First-principles data

Compound, Space group, System, Method, Remark, Maximum PF/τ at 300 K [×10¹⁰ W/(m K² s)], Maximum PF/τ at 600 K [×10¹⁰ W/(m K² s)], Maximum PF/τ at 900 K [×10¹⁰ W/(m K² s)]
NaH2AsO4·H2O, P21/m, mobile holes (h⁺), HSE06 + spin-orbit coupling, "The holes are so heavy that they may hop rather than move in bands, which the calculation assumes", 12, 13, 13
Ba2GeSe2S2, P21/m, holes, r²SCAN + spin-orbit coupling, -, 5.6, 12, 17
LaTa3O9, P21/m, n-type conduction, HSE06 + spin-orbit coupling, -, 8.7, 22, 35
AgZnAsO4, I-4, n-type conduction, HSE06 + spin-orbit coupling, -, 2.5, 7.0, 13
pyrite-type iron diselenide, -, n-type conduction, r²SCAN + spin-orbit coupling, "The undoped crystal's own electrons and holes change the coefficient by 10 μV/K or more up to 10¹⁹ per cm³ at 600 K and up to 10¹⁹ at 900 K, and the second set's often at heavier doping and lower temperature too. Those values hang on the gap, and on giving electrons and holes the same relaxation time. r2SCAN usually makes a gap too narrow. HSE06 gives these bands a gap of 1.55 eV", 2.2, 6.0, 10
lead sesquioxide, R-3, n-type conduction, r²SCAN + spin-orbit coupling, -, 6.0, 16, 27
pretulite (scandium phosphate), -, n-type conduction, r²SCAN + spin-orbit coupling, -, 32, 38, 36
CsCl-type RbBr, Pm-3m, holes, r²SCAN + spin-orbit coupling, -, 49, 80, 88